CaCd2P2 (P-3m1), electrons by HSE06 + spin-orbit coupling -> largest ratio of power factor to scattering time at room temperature 16 ×10¹⁰ W/(m K² s), largest ratio of power factor to scattering time at 600 K 52 ×10¹⁰ W/(m K² s), largest ratio of power factor to scattering time at 900 K 93 ×10¹⁰ W/(m K² s)
Rb2Si4O9 (P63/m), electrons by HSE06 + spin-orbit coupling -> largest ratio of power factor to scattering time at room temperature 2.8 ×10¹⁰ W/(m K² s), largest ratio of power factor to scattering time at 600 K 7.5 ×10¹⁰ W/(m K² s), largest ratio of power factor to scattering time at 900 K 14 ×10¹⁰ W/(m K² s)
TiPdSi (Pnma, #62), holes in the valence band by r2SCAN + spin-orbit coupling (remark: The undoped crystal's own electrons and holes change the coefficient by 10 μV/K or more up to 10²¹ per cm³ at 300 K, up to 10²¹ at 600 K and up to 10²¹ at 900 K, and the second set's often at heavier doping and lower temperature too. Those values hang on the overlap, and on giving electrons and holes the same relaxation time. HSE06 gives these bands no gap) -> largest ratio of power factor to scattering time at room temperature 13 ×10¹⁰ W/(m K² s), largest ratio of power factor to scattering time at 600 K 17 ×10¹⁰ W/(m K² s), largest ratio of power factor to scattering time at 900 K 10 ×10¹⁰ W/(m K² s)
In2Si2O7 (C2/m, #12), electron carriers by HSE06 + spin-orbit coupling -> largest ratio of power factor to scattering time at room temperature 2.6 ×10¹⁰ W/(m K² s), largest ratio of power factor to scattering time at 600 K 7.1 ×10¹⁰ W/(m K² s), largest ratio of power factor to scattering time at 900 K 13 ×10¹⁰ W/(m K² s)
Sr3SnTe4 (P4/mmm, #123), holes in the valence band by HSE06 + spin-orbit coupling -> max. power factor/τ (Seebeck magnitude ≥ 100 μV/K, T = 300 K) 8.7 ×10¹⁰ W/(m K² s), max. power factor/τ (Seebeck magnitude ≥ 100 μV/K, T = 600 K) 17 ×10¹⁰ W/(m K² s)
GaAsO4 (C222_1, #20), electron carriers by r2SCAN + spin-orbit coupling -> largest ratio of power factor to scattering time at room temperature 2.8 ×10¹⁰ W/(m K² s), largest ratio of power factor to scattering time at 600 K 7.8 ×10¹⁰ W/(m K² s), largest ratio of power factor to scattering time at 900 K 14 ×10¹⁰ W/(m K² s)
Cu2HgSnTe2Se2 (C2, #5), electron carriers by r2SCAN + spin-orbit coupling (remark: The undoped crystal's own electrons and holes change the coefficient by 10 μV/K or more up to 10¹⁹ per cm³ at 300 K, up to 10¹⁹ at 600 K and up to 10²⁰ at 900 K, and the second set's often at heavier doping and lower temperature too. Those values hang on the overlap, and on giving electrons and holes the same relaxation time. r2SCAN can close a real gap. HSE06 gives these bands a gap of 0.27 eV) -> largest ratio of power factor to scattering time at room temperature 3.7 ×10¹⁰ W/(m K² s), largest ratio of power factor to scattering time at 600 K 11 ×10¹⁰ W/(m K² s), largest ratio of power factor to scattering time at 900 K 19 ×10¹⁰ W/(m K² s)
AgCu2PSe4 (I-42m), electrons by r2SCAN + spin-orbit coupling (remark: The undoped crystal's own electrons and holes change the coefficient by 10 μV/K or more up to 10¹⁹ per cm³ at 900 K, and the second set's often at heavier doping and lower temperature too. Those values hang on the gap, and on giving electrons and holes the same relaxation time. r2SCAN usually makes a gap too narrow. HSE06 gives these bands a gap of 1.22 eV) -> max. power factor/τ (Seebeck magnitude ≥ 100 μV/K, T = 300 K) 1.2 ×10¹⁰ W/(m K² s), max. power factor/τ (Seebeck magnitude ≥ 100 μV/K, T = 600 K) 15 ×10¹⁰ W/(m K² s)
ZnIn2TeSe3 (P1, #1), holes in the valence band by HSE06 + spin-orbit coupling -> max. power factor/τ (Seebeck magnitude ≥ 100 μV/K, T = 300 K) 4.4 ×10¹⁰ W/(m K² s), max. power factor/τ (Seebeck magnitude ≥ 100 μV/K, T = 600 K) 17 ×10¹⁰ W/(m K² s)
NaZnAs (P4/nmm, #129), electron carriers by r2SCAN + spin-orbit coupling (remark: The undoped crystal's own electrons and holes change the coefficient by 10 μV/K or more up to 10¹⁸ per cm³ at 900 K, and the second set's often at heavier doping and lower temperature too. Those values hang on the gap, and on giving electrons and holes the same relaxation time. r2SCAN usually makes a gap too narrow) -> largest ratio of power factor to scattering time at room temperature 7.4 ×10¹⁰ W/(m K² s), largest ratio of power factor to scattering time at 600 K 32 ×10¹⁰ W/(m K² s), largest ratio of power factor to scattering time at 900 K 69 ×10¹⁰ W/(m K² s)
stannite Cu2ZnSiSe4, holes in the valence band by r2SCAN + spin-orbit coupling (remark: The undoped crystal's own electrons and holes change the coefficient by 10 μV/K or more up to 10¹⁸ per cm³ at 900 K, and the second set's often at heavier doping and lower temperature too. Those values hang on the gap, and on giving electrons and holes the same relaxation time. r2SCAN usually makes a gap too narrow. HSE06 gives these bands a gap of 1.50 eV) -> largest ratio of power factor to scattering time at room temperature 14 ×10¹⁰ W/(m K² s), largest ratio of power factor to scattering time at 600 K 46 ×10¹⁰ W/(m K² s), largest ratio of power factor to scattering time at 900 K 73 ×10¹⁰ W/(m K² s)
rhombohedral BaTiO3 (R3m, #160), holes in the valence band by r2SCAN + spin-orbit coupling -> largest ratio of power factor to scattering time at room temperature 37 ×10¹⁰ W/(m K² s), largest ratio of power factor to scattering time at 600 K 67 ×10¹⁰ W/(m K² s), largest ratio of power factor to scattering time at 900 K 88 ×10¹⁰ W/(m K² s)
scheelite-type AgTcO4 (I41/a), holes by r2SCAN + spin-orbit coupling -> largest ratio of power factor to scattering time at room temperature 24 ×10¹⁰ W/(m K² s), largest ratio of power factor to scattering time at 600 K 24 ×10¹⁰ W/(m K² s), largest ratio of power factor to scattering time at 900 K 23 ×10¹⁰ W/(m K² s)
Ba3GeO (Pnma), electrons by r2SCAN + spin-orbit coupling (remark: The undoped crystal's own electrons and holes change the coefficient by 10 μV/K or more up to 10¹⁸ per cm³ at 600 K and up to 10¹⁹ at 900 K, and the second set's often at heavier doping and lower temperature too. Those values hang on the gap, and on giving electrons and holes the same relaxation time. r2SCAN usually makes a gap too narrow. HSE06 gives these bands a gap of 0.57 eV) -> largest ratio of power factor to scattering time at room temperature 5.5 ×10¹⁰ W/(m K² s), largest ratio of power factor to scattering time at 600 K 18 ×10¹⁰ W/(m K² s), largest ratio of power factor to scattering time at 900 K 31 ×10¹⁰ W/(m K² s)
CuGaTeS (Cc, #9), electron carriers by HSE06 + spin-orbit coupling -> max. power factor/τ (Seebeck magnitude ≥ 100 μV/K, T = 300 K) 1.5 ×10¹⁰ W/(m K² s), max. power factor/τ (Seebeck magnitude ≥ 100 μV/K, T = 600 K) 9.7 ×10¹⁰ W/(m K² s)
Sr5CaTe6 (C2/m, #12), electron carriers by r2SCAN + spin-orbit coupling -> largest ratio of power factor to scattering time at room temperature 10 ×10¹⁰ W/(m K² s), largest ratio of power factor to scattering time at 600 K 27 ×10¹⁰ W/(m K² s), largest ratio of power factor to scattering time at 900 K 47 ×10¹⁰ W/(m K² s)
Al2SbAs (P-4m2), holes by HSE06 + spin-orbit coupling -> max. power factor/τ (Seebeck magnitude ≥ 100 μV/K, T = 300 K) 5.7 ×10¹⁰ W/(m K² s), max. power factor/τ (Seebeck magnitude ≥ 100 μV/K, T = 600 K) 23 ×10¹⁰ W/(m K² s)
Y3NTe3 (P2_1/c, #14), electron carriers by r2SCAN + spin-orbit coupling -> largest ratio of power factor to scattering time at room temperature 8.1 ×10¹⁰ W/(m K² s), largest ratio of power factor to scattering time at 600 K 17 ×10¹⁰ W/(m K² s), largest ratio of power factor to scattering time at 900 K 22 ×10¹⁰ W/(m K² s)
Sr3MgTa2O9 (P-3m1, #164), electron carriers by HSE06 + spin-orbit coupling -> max. power factor/τ (Seebeck magnitude ≥ 100 μV/K, T = 300 K) 3.8 ×10¹⁰ W/(m K² s)
ordered AgGa0.5Al0.5O2 (P-3m1, #164), holes in the valence band by HSE06 + spin-orbit coupling -> largest ratio of power factor to scattering time at room temperature 49 ×10¹⁰ W/(m K² s), largest ratio of power factor to scattering time at 600 K 81 ×10¹⁰ W/(m K² s), largest ratio of power factor to scattering time at 900 K 110 ×10¹⁰ W/(m K² s)
K2HgO2 (I4/mmm, #139), holes in the valence band by HSE06 + spin-orbit coupling -> largest ratio of power factor to scattering time at room temperature 8.4 ×10¹⁰ W/(m K² s), largest ratio of power factor to scattering time at 600 K 18 ×10¹⁰ W/(m K² s), largest ratio of power factor to scattering time at 900 K 21 ×10¹⁰ W/(m K² s)
GeRuSe (Pmn2_1, #31), electron carriers by HSE06 + spin-orbit coupling -> largest ratio of power factor to scattering time at room temperature 8.0 ×10¹⁰ W/(m K² s), largest ratio of power factor to scattering time at 600 K 24 ×10¹⁰ W/(m K² s), largest ratio of power factor to scattering time at 900 K 45 ×10¹⁰ W/(m K² s)
PbZrS3 (Pnma, #62), electron carriers by r2SCAN + spin-orbit coupling -> largest ratio of power factor to scattering time at room temperature 18 ×10¹⁰ W/(m K² s), largest ratio of power factor to scattering time at 600 K 34 ×10¹⁰ W/(m K² s), largest ratio of power factor to scattering time at 900 K 45 ×10¹⁰ W/(m K² s)
Ba4SrAu2O8 (I4/mmm), holes by HSE06 + spin-orbit coupling -> max. power factor/τ (Seebeck magnitude ≥ 100 μV/K, T = 300 K) 10 ×10¹⁰ W/(m K² s)
Rb3PtH5 (P4/mbm, #127), electron carriers by HSE06 + spin-orbit coupling -> largest ratio of power factor to scattering time at room temperature 16 ×10¹⁰ W/(m K² s), largest ratio of power factor to scattering time at 600 K 30 ×10¹⁰ W/(m K² s), largest ratio of power factor to scattering time at 900 K 38 ×10¹⁰ W/(m K² s)
SrYCuTe2S (Cmcm, #63), holes in the valence band by HSE06 + spin-orbit coupling -> max. power factor/τ (Seebeck magnitude ≥ 100 μV/K, T = 300 K) 7.6 ×10¹⁰ W/(m K² s)
YInO3 (Pnma), holes by r2SCAN + spin-orbit coupling -> largest ratio of power factor to scattering time at room temperature 9.8 ×10¹⁰ W/(m K² s), largest ratio of power factor to scattering time at 600 K 23 ×10¹⁰ W/(m K² s), largest ratio of power factor to scattering time at 900 K 30 ×10¹⁰ W/(m K² s)
BaSrGe (Pnma, #62), electron carriers by r2SCAN + spin-orbit coupling (remark: The undoped crystal's own electrons and holes change the coefficient by 10 μV/K or more up to 10¹⁸ per cm³ at 300 K, up to 10¹⁹ at 600 K and up to 10¹⁹ at 900 K, and the second set's often at heavier doping and lower temperature too. Those values hang on the gap, and on giving electrons and holes the same relaxation time. r2SCAN usually makes a gap too narrow. HSE06 gives these bands a gap of 0.36 eV) -> max. power factor/τ (Seebeck magnitude ≥ 100 μV/K, T = 600 K) 5.9 ×10¹⁰ W/(m K² s), max. power factor/τ (Seebeck magnitude ≥ 100 μV/K, T = 900 K) 12 ×10¹⁰ W/(m K² s)
Ca2Ta2O7 (Fd-3m), holes by r2SCAN + spin-orbit coupling -> largest ratio of power factor to scattering time at room temperature 15 ×10¹⁰ W/(m K² s), largest ratio of power factor to scattering time at 600 K 24 ×10¹⁰ W/(m K² s), largest ratio of power factor to scattering time at 900 K 25 ×10¹⁰ W/(m K² s)
hexagonal-diamond Ge (P63/mmc), electrons by HSE06 + spin-orbit coupling -> largest ratio of power factor to scattering time at room temperature 23 ×10¹⁰ W/(m K² s), largest ratio of power factor to scattering time at 600 K 75 ×10¹⁰ W/(m K² s), largest ratio of power factor to scattering time at 900 K 150 ×10¹⁰ W/(m K² s)
Lu2ZrO5 (Cmcm, #63), electron carriers by r2SCAN + spin-orbit coupling -> max. power factor/τ (Seebeck magnitude ≥ 100 μV/K, T = 300 K) 2.9 ×10¹⁰ W/(m K² s), max. power factor/τ (Seebeck magnitude ≥ 100 μV/K, T = 600 K) 8.6 ×10¹⁰ W/(m K² s)
RhV3O9 (C2/c, #15), electron carriers by r2SCAN + spin-orbit coupling (remark: The undoped crystal's own electrons and holes change the coefficient by 10 μV/K or more up to 10¹⁹ per cm³ at 900 K, and the second set's often at heavier doping and lower temperature too. Those values hang on the gap, and on giving electrons and holes the same relaxation time. r2SCAN usually makes a gap too narrow. HSE06 gives these bands a gap of 2.19 eV) -> largest ratio of power factor to scattering time at room temperature 8.8 ×10¹⁰ W/(m K² s), largest ratio of power factor to scattering time at 600 K 19 ×10¹⁰ W/(m K² s), largest ratio of power factor to scattering time at 900 K 25 ×10¹⁰ W/(m K² s)